Calculated properties

Crystal, Symmetry, Functional, Result
MoAlBiO6, "Pna2_1, No. 33", r²SCAN+U, unit-cell volume (Z = 4) 418.3 Å³
Bi2Ba, "P2_1/m, No. 11", r²SCAN+rVV10, cell volume (Z = 2) 224.3 Å³
TbRh2Ge2, I4/mmm, r2SCAN meta-GGA, volume of the conventional unit cell 174.1 Å³; number of atoms in the cell 10
InY4S3, "I4/mmm, No. 139", DFT-LDA, unit cell volume (16 atoms) 348.0 Å³
Co6In2CN, Fm-3m, r2SCAN meta-GGA, unit cell volume (Z = 4) 450.1 Å³
TlKCl2, "P4/mmm, No. 123", optB86b-vdW, volume of the conventional unit cell 126.6 Å³; number of formula units Z 1
Nb2MgN4, "P4_122, No. 91", r2SCAN meta-GGA, unit cell volume 330.4 Å³; number of formula units Z 4
Au, Fm-3m, DFT-LDA, unit cell volume 67.44 Å³; number of atoms in the cell 4
KCsGe2Sb2, "P3m1, No. 156", GGA-PBEsol, cell volume V 199.1 Å³; number of formula units Z 1
Zn4STe3, I-42m, Stillinger-Weber (force field), unit cell volume 416.9 Å³; number of formula units Z 2
InScN2, "P4/mmm, No. 123", MACE-MPA-0 (machine-learned potential), unit cell volume 49.02 Å³; number of formula units Z 1
Ti2HfO6, "C2/c, No. 15", r2SCAN meta-GGA, unit cell volume 402.8 Å³; number of atoms in the cell 36
ordered Mg0.8Zn0.2Se, "R3m, No. 160", r²SCAN+rVV10, "conventional cell volume (hexagonal axes, 30 atoms) 757.5 Å³; volume per atom 25.25 Å³"
hexagonal sodium bismuthide, "P6_3/mmc, No. 194", GGA-PBEsol, volume of the conventional unit cell (8 atoms) 244.6 Å³
InZnRhO4, Imma, GGA-PBEsol, unit cell volume 329.4 Å³; number of atoms in the cell 28; volume per atom 11.77 Å³
Ge2Sn2Si3C, "Amm2, No. 38", GGA-PBEsol, unit cell volume 340.8 Å³; number of atoms in the cell 16